We ran HSEsol on cubic Ba₂As [Fm3̄m, cubic] and found that its unit cell volume is 462.0 Å³ and its number of formula units Z is 4.
We ran PBEsol on Heusler Co₂MnSi [Fm3̄m, cubic] and found that its unit cell volume (16 atoms) is 171.9 Å³ and its volume per atom is 10.74 Å³.
We ran r²SCAN+U on Sc2TiO5 [Cmcm] and found that its unit cell volume is 400.3 Å³, its number of formula units Z is 4 and its volume per atom is 12.51 Å³.
When orthorhombic WMoSi₄ [Cmmm, orthorhombic] is calculated with optB86b-vdW, the unit cell volume (12 atoms) is 162.9 Å³.
When Hf3Si [I4/mmm] is calculated with PBEsol, the unit cell volume is 152.1 Å³, the number of formula units Z is 2 and the volume per atom is 19.01 Å³.
We ran PBEsol on tetragonal BiZrLa [P4/nmm, tetragonal] and found that its unit cell volume (Z = 2) is 170.2 Å³ and its volume per atom is 28.37 Å³.
When L12 MnPt₃ is calculated with LDA, the unit cell volume (4 atoms) is 56.61 Å³.
We ran r²SCAN+rVV10 on tetragonal SnIn₂ZnSb₄ [I4̄2m, tetragonal] and found that its unit cell volume is 525.8 Å³ and its number of formula units Z is 2.
We ran r²SCAN-L on Mg2Te3O [P21] and found that its unit cell volume is 332.7 Å³, its number of atoms in the cell is 12 and its volume per atom is 27.72 Å³.
When LiTlO2 [I41/amd] is calculated with r2SCAN, the unit cell volume is 190.7 Å³, the number of atoms in the cell is 16 and the volume per atom is 11.92 Å³.
We ran r2SCAN on orthorhombic HfSc₂N₂ [Immm, orthorhombic] and found that its unit cell volume (Z = 2) is 139.4 Å³.
When orthorhombic palladium(IV) oxide (PdO₂) [Pnma, orthorhombic] is calculated with r2SCAN, the unit cell volume is 131.8 Å³, the number of atoms in the cell is 12 and the volume per atom is 10.98 Å³.
When cubic Pt₃Zr is calculated with EAM (force field), the unit cell volume (4 atoms) is 69.81 Å³.
When trigonal AgLuTe₂ [P3m1, trigonal] is calculated with vdW-DF-cx, the unit cell volume is 119.8 Å³ and the number of formula units Z is 1.
We ran PET-OMAD-S (machine-learned potential) on orthorhombic WSbO₄ [Pnc2, orthorhombic] (remark: doubtful: it relaxed to a cell whose proportions differ from the given one's by over 8%) and found that its unit cell volume (Z = 2) is 156.6 Å³ and its volume per atom is 13.05 Å³.
We ran r²SCAN+rVV10 on Sc2ZrO4F2 [Pbca] and found that its unit cell volume (36 atoms) is 399.2 Å³.
When rhombohedral V₃TiO₆ [R3, rhombohedral] is calculated with r²SCAN+rVV10, the unit cell volume (hexagonal axes) is 303.1 Å³, the number of atoms in the cell is 30 and the volume per atom is 10.10 Å³.
When ZnSnBr6 [R-3] is calculated with BLYP, the unit cell volume (hexagonal axes, Z = 3) is 767.5 Å³.
When PtCu [P3m1] is calculated with LDA, the unit cell volume is 78.91 Å³ and the number of formula units Z is 3.
We ran r2SCAN on orthorhombic Sn₂Ga₂AgLiSe₈ [Imm2, orthorhombic] and found that its unit cell volume is 673.3 Å³ and its number of atoms in the cell is 28.
When tetragonal Zn₂Pd₂Zr [P4/mbm, tetragonal] is calculated with MACE-MPA-0 (machine-learned potential), the unit cell volume is 160.4 Å³ and the number of atoms in the cell is 10.
We ran r2SCAN on trigonal Al₂Cr₃TiC₂ [P3m1, trigonal] and found that its unit cell volume is 94.88 Å³ and its number of formula units Z is 1.
We ran PET-OMat-S (machine-learned potential) on rhombohedral LaYO₃ [R32, rhombohedral] and found that its unit cell volume (hexagonal axes, 30 atoms) is 487.5 Å³.
When trigonal Bi₂Mn₂Ba [P3̄m1, trigonal] is calculated with HISS (remark: not the ground state), the unit cell volume is 167.6 Å³ and the number of formula units Z is 1.
We ran r2SCAN on tetragonal Ga₂ZnCo [P4₂/mnm, tetragonal] and found that its unit cell volume is 241.0 Å³ and its number of formula units Z is 4.
When monoclinic Bi₂Te₃O₁₀ [C2/c, monoclinic] is calculated with PBEsol, the unit cell volume is 950.7 Å³, the number of atoms in the cell is 60 and the volume per atom is 15.85 Å³.
We ran r2SCAN on Hf2GaBi3 [P-4m2] and found that its unit cell volume is 144.6 Å³, its number of atoms in the cell is 6 and its volume per atom is 24.10 Å³.
When tetragonal HgCu₂LaSi [I4mm, tetragonal] is calculated with r2SCAN, the unit cell volume (10 atoms) is 191.7 Å³.
We ran WC on monoclinic CdZn₂Ge₃As₆ [C2, monoclinic] and found that its unit cell volume is 574.8 Å³ and its number of formula units Z is 2.
We ran r²SCAN+rVV10 on tetragonal CaLi₂F₄ [I422, tetragonal] and found that its unit cell volume is 151.5 Å³ and its number of atoms in the cell is 14.
We ran r²SCAN+D3(BJ)-ATM on Cs2Rb2OIBr [I4mm] and found that its unit cell volume is 566.2 Å³ and its number of formula units Z is 2.
When orthorhombic Ga₄Cu [Cmcm, orthorhombic] is calculated with r2SCAN, the unit cell volume (20 atoms) is 339.2 Å³ and the volume per atom is 16.96 Å³.